Simulation summary

With HSE, we obtain for a (11-20) slab of InAl4AsSb4 (space group #160) (8.7 Å thick) a computed lowest direct bandgap of 1.793 eV.
With r²SCAN, we obtain for Sc6Pd5Si (space group Cmmm) a Sc-3d N(EF) per eV per Sc atom of 0.66, a Pd-4d N(EF) per eV per Pd atom of 0.22 and a Si-3p N(EF) per eV per Si atom of 0.45.
With r²SCAN, we obtain for manganese (space group #229) a ρ_calc of 6.11 g/cm3. Experimentally, it has a density of 6.24 g/cm³ (δ, high-temperature phase, first solid formed on freezing).
With LDA, we obtain for Heusler Co2FeIn (space group Fm-3m) an elastic stiffness constant C12 of 178.8 GPa, an elastic stiffness constant C44 of 100.6 GPa, a highest spin magnetic moment among all atomic sites of 2.761 μ_B, a polycrystalline Poisson's ratio ν (Hill average) of 0.349, a vL (polycrystal) of 5.508 km s⁻¹ and a shear sound speed (polycrystalline) of 2.650 km s⁻¹.
With r2SCAN+rVV10, we obtain for Ag2CdCl4 (space group #121) a Cl quadrupolar coupling constant CQ (absolute value) of 15.1 MHz and a highest ν_NQR(Cl) of 7.87 MHz.
Calculations on ScB2C2 (space group #55) with r²SCAN yield an elastic stiffness constant C11 of 654 GPa, an elastic stiffness constant C12 of 128 GPa, an elastic stiffness constant C13 of 33.3 GPa, an elastic stiffness constant C22 of 684 GPa, an elastic stiffness constant C23 of 48.5 GPa and an elastic stiffness constant C33 of 256 GPa.
Calculations on Fe5Al4Si (space group #123) (double counting: fixed, bands: r2scan, kelvin: 600) with r2SCAN+DMFT at 600 K with a fixed double counting yield a share of the density of states projected onto magnetic ions at the poorer gap edge in dynamical mean-field theory (0 if there is no gap or a wide band sets it) of 0.00 % and an average long-lived magnetic moment of the Fe atoms from DMFT of 0.85 μ_B.
With r2SCAN+rVV10, we obtain for C32H30CoN2O10 (space group #2) an average net Bader charge per N atom of -1.33 e, an average net Bader charge per H atom of 0.15 e, an average net Bader charge per Co atom of 1.42 e, an average net Bader charge per C atom of 0.28 e and an average net Bader charge per O atom of -1.23 e.
Calculations on SiGe(001) covered by ScB12 with r2SCAN with HSE06 band edges (remark: this method failed its lab check) yield an n-type Schottky barrier of 0.56 eV and a p-type Schottky barrier of 0.47 eV.
With r2SCAN+U, we obtain for Cu8O7 (space group #119) a formation energy from the elements of -0.67 eV/atom.
Calculations on Zn4SeSTe2 (space group Ama2) with PET-OMat-S (machine-learned potential) yield a bulk modulus B0 of 51 GPa.
Calculations on rock-salt strontium polonide with r2SCAN+rVV10 yield a Pugh's ductility index (B/G) of 1.59, a longitudinal acoustic velocity of 3.11 km s⁻¹, a transverse acoustic velocity of 1.82 km s⁻¹, a Debye-averaged speed of sound of 2.02 km s⁻¹, a Debye temperature TD of 176 K and a minimum lattice contribution to the thermal conductivity of 0.32 W/mK.
Calculations on Sr2NiSi (space group Amm2) with HSE yield a largest sphere-integrated Ni moment magnitude of 0.26 μ_B.
Calculations on the As_{Se} defect in BeCu2SiSe4 (space group #121) (dopant: As, 5%) with r2SCAN+D3(BJ) yield a total magnetic moment per cell of 0.922 μ_B and a highest spin magnetic moment among all atomic sites of 0.135 μ_B.
Calculations on K2Zn(SeO3)2 (space group R-3m) (at 300 K) with r²SCAN yield a frequency at 50% cumulative lattice thermal conductivity of 60 cm-1 and a frequency at 90% cumulative lattice thermal conductivity of 200 cm-1.
With optB86b-vdW, we obtain for Fe3CoMnNi (space group #99) (+1.6% biaxial strain in (001), no Poisson relaxation) a net magnetization of 1.85 Bohr magnetons per atom.